DFT results

orthorhombic Sc5IrAu2 (Pbam) / DFT (r2SCAN) / DOS at the Fermi level (SOC included): 0.72 per eV per atom
orthorhombic Li2CdIrF8 (Cmmm) / DFT (r2SCAN) / energy above hull (E_hull): 59 meV per atom / atomization energy per atom: 3.90 eV/atom / density: 5.34 g/cc / SOC-corrected formation energy: -2.381 eV/atom
hexagonal UCo4B (P6/mmm) / DFT (r2SCAN) / formation energy: -0.20 eV/atom
V3GaC (Cmcm) / DFT (r2SCAN) / rms vibrational amplitude of C in the a direction at 298 K: 0.061 Å / square root of the b-axis mean-square displacement of C at 298 K: 0.068 Å / 298 K rms displacement ⟨u_c²⟩^(1/2) of carbon atoms: 0.065 Å
tetragonal CaSnO3 (I4/mcm) / r2SCAN shifted to the HSE06 gap / refractive index perpendicular to the c axis at 589 nm: 1.93 / RI at 589 nm (along c): 1.95
Rb2MoI2Cl4 (I4/mmm) / hybrid DFT (HSE06) / magnitude of the largest Mo magnetic moment within atomic spheres: 1.38 Bohr magnetons
cubic Cs2AgBiF6 (Fm-3m) / hybrid DFT (HSE06) / theoretical smallest valence-to-conduction band separation at the same k-point: 5.17 eV / theoretical band gap in the presence of spin-orbit coupling: 3.76 eV / theoretical direct band gap with SOC: 4.26 eV
orthorhombic CaCoIr (Imma) / DFT (r2SCAN) / stiffness coefficient c44: 61.1 GPa / stiffness coefficient c55: 63.0 GPa / stiffness coefficient c66: 40.0 GPa
triclinic C12H14O16Zn3 (P-1) / hybrid DFT (HSE06) / theoretical smallest valence-to-conduction band separation at the same k-point: 6.55 eV / theoretical band gap in the presence of spin-orbit coupling: 6.52 eV
tetragonal Mg2Zn3S4Se (I-4m2) / PBE0+SOC / theoretical E_gap: 4.09 eV
triclinic RbY(SeO3)Cl2(011) surface (P-1), top layer Cl, then O / DFT (r2SCAN) / energy of filled surface states above the top of the valence band: 0.26 eV / half the trace of the surface stress tensor (tensile positive): 0.5 N/m
monoclinic Zr7N9(203) surface (C2/m) / DFT (r2SCAN) / γ_surf: 1.98 J m⁻²
amorphous In53Sn38Ge9 oxide / r2SCAN with HSE06's shift (remark: a learned potential made the glass) / index of refraction (n) for 633 nm light: 2.067
tetragonal Rb2PBr5 (I4mm) / hybrid DFT (HSE06) / theoretical E_gap: 3.06 eV
rhombohedral Sc2Co3Si (R-3m) / DFT (r2SCAN) / Fermi-level DOS projected onto Sc 3d orbitals (per eV per Sc atom): 0.52 / Fermi-level DOS projected onto Co 3d orbitals (per eV per Co atom): 0.48 / Fermi-level DOS projected onto Si 3p orbitals (per eV per Si atom): 0.17
In4Sb3As (P-43m), As 3d core level, reference: arsenic, in space group 166 / DFT (r2SCAN) / binding energy EB (EF = 0): 40.41 eV / binding energy shift ΔEB: -1.29 eV / initial-state core-level shift: -1.18 eV / relaxation contribution to the binding energy shift: -0.11 eV
rhombohedral Sr4HfO6 (R-3c) / Boltzmann equation in the hybrid HSE06 / relative coherence contribution to the lattice thermal conductivity at 300 K (BTE, HSE06): 17.83 % / ratio of largest to smallest principal lattice thermal conductivity at 300 K from the phonon Boltzmann equation at the HSE06 level: 1.52 / lowest principal lattice thermal conductivity κ_lat at T = 300 K with the HSE06 hybrid functional: 2.20 W/m-K / average phonon linewidth-to-frequency ratio at 300 K from the Boltzmann transport equation with HSE06: 3.16 % / average κL at 300 K (HSE06, BTE): 2.61 W/m-K
BaAg2SiSeS3 (P1) / r2SCAN + SOC / spin splitting ΔEVB: 0.00 meV / valence-band spin-splitting strength αv: 0.05 eV Å / spin splitting ΔCB: 0.00 meV
trigonal VMoC (P3m1) / DFT (r2SCAN) / position of the reflectivity dip: 580 nm / reflectance at the dip: 52 %
a-Ge23Sb20Te19S38 / r2SCAN with HSE06's shift (remark: a learned potential made the glass) / index of refraction (n) for 1550 nm light: 3.347
monoclinic PdAg4Sn (C2/m) / DFT-PBEsol / bulk elastic modulus: 121 GPa
monoclinic Cu3PdO6 (P2/m) / DFT (r2SCAN) / formation energy: -0.56 eV/atom
SrSi7N10 (Pc), La on Sr's site, in the growth that favours it most / r2SCAN with HSE06 band edges (remark: further charges may be stable) / formation energy with the Fermi level at midgap: 0.48 eV
tetragonal Ag2CaSnSe4 (I-42m) / SevenNet-l3i5 (machine-learned potential) (remark: without LO-TO splitting) / highest optical phonon frequency at Γ: 209 1/cm